{"compound": "Nb3Al5", "space_group": "Pmmm, #47", "method": "PBE", "unit cell volume [Å³]": 131.5, "number of atoms in the cell": 8, "volume per atom [Å³]": 16.43}
{"compound": "orthorhombic NdMnO3", "method": "r2SCAN", "unit cell volume [Å³]": 235.4, "number of formula units Z": 4}
{"compound": "NaBa2IO6", "space_group": "Fm-3m", "method": "r2SCAN+rVV10", "unit cell volume [Å³]": 570.8, "number of formula units Z": 4, "volume per atom [Å³]": 14.27}
{"compound": "Nb2Sb3S4", "space_group": "P21/m, #11", "method": "r2SCAN+D4", "unit cell volume (Z = 4) [Å³]": 820.1, "volume per atom [Å³]": 22.78}
{"compound": "perovskite SrHfS3", "method": "r2SCAN+D3", "unit cell volume [Å³]": 459.0, "number of formula units Z": 4}
{"compound": "TiFeH", "space_group": "Pmma, #51", "method": "HSE06", "remark": "doubtful: the cells may be in different spin or electronic states, so their differences needn't come from the stated change", "unit cell volume (6 atoms) [Å³]": 55.00}
{"compound": "HgAsP", "space_group": "R3m, #160", "method": "MACE-MPA-0 (machine-learned potential)", "unit cell volume (hexagonal axes) [Å³]": 247.8, "number of formula units Z": 3}
{"compound": "La3In4Ge2", "space_group": "C2/m, #12", "method": "LDA", "unit cell volume (18 atoms) [Å³]": 469.4}
{"compound": "CaGa2SiO6", "space_group": "P-1, #2", "method": "r2SCAN", "unit cell volume [Å³]": 223.8, "number of atoms in the cell": 20, "volume per atom [Å³]": 11.19}
{"compound": "BaLaTi2O6", "space_group": "Fm-3m, #225", "method": "LDA", "unit cell volume (Z = 4) [Å³]": 475.6}
{"compound": "Y6SbAs3Se2", "space_group": "C2, #5", "method": "HSE12s", "unit cell volume [Å³]": 602.3, "number of formula units Z": 2, "volume per atom [Å³]": 25.10}
{"compound": "In", "space_group": "Fm-3m", "method": "PBE", "unit cell volume [Å³]": 110.3, "number of atoms in the cell": 4}
{"compound": "rock-salt LaS", "method": "PET-OMat-S (machine-learned potential)", "unit cell volume [Å³]": 203.1, "number of formula units Z": 4}
{"compound": "La3Ga2CrO9", "space_group": "P-3m1, #164", "method": "r2SCAN+U", "unit cell volume [Å³]": 175.1, "number of atoms in the cell": 15, "volume per atom [Å³]": 11.67}
{"compound": "CoAg2Cu2Al5", "space_group": "Cm, #8", "method": "PET-OMat-S (machine-learned potential)", "unit cell volume (Z = 2) [Å³]": 304.3}
{"compound": "ZnSnF6", "space_group": "Pm, #6", "method": "PET-OMAD-S (machine-learned potential)", "unit cell volume [Å³]": 103.8, "number of formula units Z": 1}
{"compound": "CoGa2", "space_group": "I4/mmm, #139", "method": "r2SCAN", "unit cell volume (Z = 4) [Å³]": 175.8, "volume per atom [Å³]": 14.65}
{"compound": "Cd2SSe", "space_group": "P3m1", "method": "PBE", "unit cell volume [Å³]": 112.6, "number of formula units Z": 1}
{"compound": "HfO2", "space_group": "Pca21, #29", "method": "MACE-MPA-0+D3(BJ) (machine-learned potential)", "unit cell volume (12 atoms) [Å³]": 132.8}
{"compound": "TaRh2Al5", "space_group": "Cm", "method": "PET-OMAD-S (machine-learned potential)", "unit cell volume [Å³]": 237.3, "number of atoms in the cell": 16, "volume per atom [Å³]": 14.83}
{"compound": "ZnAl2GeN4", "space_group": "Pmn21, #31", "method": "r2SCAN", "unit cell volume [Å³]": 174.4, "number of formula units Z": 2}
{"compound": "Na3BiSe4", "space_group": "I-43m, #217", "method": "PBEsol", "unit cell volume (16 atoms) [Å³]": 410.6}
{"compound": "PbCdBr2I2", "space_group": "C2/m", "method": "rVV10", "unit cell volume (Z = 2) [Å³]": 433.7, "volume per atom [Å³]": 36.14}
{"compound": "CaLaPd2As2", "space_group": "P-3m1, #164", "method": "PBEsol", "unit cell volume [Å³]": 127.5, "number of atoms in the cell": 6}